Simulation summary

With DFT-r2SCAN, we obtain for AgGeTeO6 (C2/c) a cell volume (Z = 4) of 430.9 Å³.
Calculations on Zn2SnSiAs4 (I-4) with DFT-r2SCAN yield a unit cell volume (16 atoms) of 373.1 Å³.
Calculations on beryllium molybdate (P-1) with r2SCAN+rVV10 yield a conventional cell volume (Z = 2) of 155.6 Å³ and a volume per atom of 12.97 Å³.
Calculations on CsLi4Cl5 (F-43m) with DFT-PBE yield a volume of the unit cell of 1036 Å³ and a number of formula units Z of 4.
Calculations on CuBiS2 (P3m1) with DFT-PBEsol yield a unit cell volume (Z = 1) of 90.02 Å³.
With PET-OMat-S (machine-learned potential), we obtain for CsI2Cl (R-3m) a unit cell volume (hexagonal axes, Z = 3) of 581.8 Å³ and a volume per atom of 48.48 Å³.
With r2SCAN+rVV10, we obtain for KLiTeI6 (P312) a unit cell volume of 369.9 Å³ and a number of atoms in the cell of 9.
With DFT-PBEsol, we obtain for ordered In0.75Al0.25P0.75As0.25 (Pmm2) a unit cell volume (8 atoms) of 197.6 Å³.
Calculations on HfIrSi (P-62m) with DFT-PBEsol yield a conventional cell volume of 138.9 Å³ and a number of atoms in the cell of 9.
Calculations on cubic perovskite BaMoO3 (Pm-3m) with CHGNet 0.3.0 (machine-learned potential) yield a unit cell volume of 71.74 Å³ and a number of formula units Z of 1.
Calculations on Ta4MoFe (P4/mmm) with DFT-r2SCAN yield a unit cell volume of 98.22 Å³ and a number of formula units Z of 1.
With MACE-MPA-0 (machine-learned potential), we obtain for IrCoAl2 (Fm-3m) a volume of the unit cell (16 atoms) of 205.3 Å³.
With DFT-PBEsol, we obtain for GaAl3As2Sb2 (Pm) a conventional cell volume of 206.4 Å³ and a number of formula units Z of 1.
Calculations on ordered Li2SiSe0.5S2.5 (Cm) with PET-OMAD-S (machine-learned potential) yield a cell volume V (24 atoms) of 474.3 Å³ and a volume per atom of 19.76 Å³.
With DFT-PBE, we obtain for InGaSbAs (P3m1) a unit cell volume of 238.7 Å³ and a number of formula units Z of 2.
With BEEF-vdW, we obtain for γ′-NbCo3 a conventional cell volume of 48.27 Å³, a number of atoms in the cell of 4 and a volume per atom of 12.07 Å³.